Simulation summary

- C2I4O2Pt2 (space group No. 15), +1.6% biaxial strain parallel to (010): sX-LDA theoretical smallest valence-to-conduction band gap at the same k-point 2.132 eV
- Ca2Mg2Zn15 (space group No. 166): r²SCAN DOS at the Fermi level 0.33 per eV per atom
- CuAuSe4 (space group No. 11): HSE06 with spin–orbit coupling smallest eigenvalue of the σ/τ tensor at zero doping and 300 K 5.6e-05 ×10¹⁸ per Ω m s, smallest eigenvalue of the σ/τ tensor at zero doping and 600 K 0.022 ×10¹⁸ per Ω m s, smallest eigenvalue of the σ/τ tensor at zero doping and 900 K 0.21 ×10¹⁸ per Ω m s
- MgSnSe2 (space group No. 166): r²SCAN Se-site Vzz 3.08 ×10²¹ V/m², EFG asymmetry (Se) 0.00